Simulation summary

We ran r²SCAN on V3Ru2Rh (P4/mmm) and found that its CIE 1976 lightness is 80, its a* (CIELAB colour) is 4, its b* value is -1 and its CIELAB chroma C* is 4.

When HfRhGa$_{2}$ (Cmcm, #63) is calculated with r²SCAN, the CIE 1976 lightness is 74, the a* (CIELAB colour) is 6, the b* value is 1 and the CIELAB chroma C* is 6.

When Ni2HfGe (P63/mmc) is calculated with r²SCAN, the CIE 1976 lightness is 72, the a* (CIELAB colour) is 0.00, the b* value is 4 and the CIELAB chroma C* is 4.

When Ni$_{3}$Zn$_{4}$ (R$\bar{3}$m, #166) is calculated with r²SCAN, the CIE 1976 lightness is 78, the a* (CIELAB colour) is 3, the b* value is 11 and the CIELAB chroma C* is 12.

When nickel (P6$_{3}$/mmc, #194) is calculated with r²SCAN, the CIE 1976 lightness is 87, the a* (CIELAB colour) is 2, the b* value is -1 and the CIELAB chroma C* is 2.

When Pd$_{2}$CuZn (Fm$\bar{3}$m, #225) is calculated with r²SCAN, the CIE 1976 lightness is 81, the a* (CIELAB colour) is 1, the b* value is 5 and the CIELAB chroma C* is 5.

When CaHgSn (P6$_{3}$mc, #186) is calculated with r²SCAN, the CIE 1976 lightness is 84, the a* (CIELAB colour) is -4, the b* value is -2 and the CIELAB chroma C* is 4.

We ran r²SCAN on Cu3Ag (P4/nmm) and found that its CIE 1976 lightness is 86, its a* (CIELAB colour) is 3, its b* value is 7 and its CIELAB chroma C* is 8.

When Ba3Pt2Ag3 (Cmcm) is calculated with r²SCAN, the CIE 1976 lightness is 69, the a* (CIELAB colour) is 2, the b* value is -1 and the CIELAB chroma C* is 2.

We ran r²SCAN on SrMg$_{2}$Ag$_{4}$ (I4/mmm, #139) and found that its CIE 1976 lightness is 90, its a* (CIELAB colour) is 0.00, its b* value is 7 and its CIELAB chroma C* is 7.

When WMoPt$_{3}$ (C2/m, #12) is calculated with r²SCAN, the CIE 1976 lightness is 83, the a* (CIELAB colour) is 1, the b* value is 2 and the CIELAB chroma C* is 2.

We ran r²SCAN on Ag$_{5}$Ge (Cmmm, #65) and found that its CIE 1976 lightness is 88, its a* (CIELAB colour) is 0.00, its b* value is 3 and its CIELAB chroma C* is 3.

When Y$_{2}$Nb$_{2}$Ge$_{2}$C (I4/mmm, #139) is calculated with r²SCAN, the CIE 1976 lightness is 74, the a* (CIELAB colour) is 0.00, the b* value is 4 and the CIELAB chroma C* is 4.

When MnAl (Pnma) is calculated with r²SCAN, the CIE 1976 lightness is 75, the a* (CIELAB colour) is 3, the b* value is 0.00 and the CIELAB chroma C* is 3.

We ran r²SCAN on Sr$_{2}$CuAuAl$_{4}$ (Amm2, #38) and found that its CIE 1976 lightness is 76, its a* (CIELAB colour) is 0.00, its b* value is 0.00 and its CIELAB chroma C* is 0.00.

We ran r²SCAN+rVV10 on La$_{2}$Ga$_{2}$Se (R$\bar{3}$m, #166) and found that its CIE 1976 lightness is 73, its a* (CIELAB colour) is 1, its b* value is 6 and its CIELAB chroma C* is 6.

We ran r²SCAN on CaPt$_{4}$Ge$_{2}$ (P4$_{2}$/mnm, #136) and found that its CIE 1976 lightness is 81, its a* (CIELAB colour) is -3, its b* value is 7 and its CIELAB chroma C* is 7.

We ran r²SCAN on Ba$_{4}$Pd$_{3}$Si (Pmm2, #25) and found that its CIE 1976 lightness is 71, its a* (CIELAB colour) is 0.00, its b* value is 2 and its CIELAB chroma C* is 2.

When Hf$_{2}$As (Pnma, #62) is calculated with r²SCAN, the CIE 1976 lightness is 76, the a* (CIELAB colour) is 0.00, the b* value is 4 and the CIELAB chroma C* is 4.

When Sc2Rh3Zn2 (C2/m) is calculated with r²SCAN, the CIE 1976 lightness is 76, the a* (CIELAB colour) is 3, the b* value is 8 and the CIELAB chroma C* is 9.

We ran r²SCAN on LaAl11 (I41/amd) and found that its CIE 1976 lightness is 93, its a* (CIELAB colour) is 1, its b* value is 1 and its CIELAB chroma C* is 2.

We ran r²SCAN on YbAu$_{2}$In$_{4}$ (P2$_{1}$/m, #11) and found that its CIE 1976 lightness is 85, its a* (CIELAB colour) is -1, its b* value is 0.00 and its CIELAB chroma C* is 1.

When K$_{3}$Mn$_{2}$O$_{8}$ (R$\bar{3}$m, #166) is calculated with r²SCAN+U, the CIE 1976 lightness is 53, the a* (CIELAB colour) is -4, the b* value is 10 and the CIELAB chroma C* is 11.

We ran r²SCAN on La$_{2}$RhAu$_{3}$Al$_{4}$ (P$\bar{4}$m2, #115) and found that its CIE 1976 lightness is 77, its a* (CIELAB colour) is 0.00, its b* value is 0.00 and its CIELAB chroma C* is 0.00.